LiHgTaS₄ (No. 82) | DD-r2SCANH with spin-orbit coupling | DD-r²SCANH direct–fundamental gap difference Eg,dir − Eg: 0.35 eV
SrAg₂TeSe₄ (No. 74) | r2SCAN+rVV10 | computed energy band gap: 0.00 eV
CeRuAsN (No. 129) | DFT-r2SCAN | V/N: 17.1 Å³ per atom
chalcopyrite ZGP (No. 122), (211) surface plane | r2SCAN+rVV10 | E_surf: 1.12 J/m²
Sr2PdPt4Sn3 (P-4m2) | DFT-r2SCAN | V/N: 22.2 Å³ per atom
Ga₂AlBP₄ (No. 160) | DFT-HSE06 | computed energy band gap: 1.66 eV
PtTi (No. 12) | RPA@r2SCAN (remark: doubtful: it includes the strain energy of another functional's geometry) | formation energy per atom: -0.86 eV atom⁻¹
SrAu₃Ni₂ (No. 191) | AM05 | V/N: 17.9 Å³ per atom
Cr₃MnAs₄ (No. 10) | DFT-r2SCAN | formation energy per atom: -0.42 eV atom⁻¹
Sb₈Se₃S₉ (No. 2) | DFT-HSE06 | computed lowest direct bandgap: 1.81 eV
CaMg₂F₆ (No. 12), (201̄) surface plane, F termination above Mg | DFT-r2SCAN | displacement of surface fluorine atoms away from the middle of the slab: -0.02 Å
2H-YCuO2 (P63/mmc), Cu migration by the interstitial mechanism, charge: 1, path: the easiest | HSE06 on a learned potential's paths | diffusion energy barrier: 0.42 eV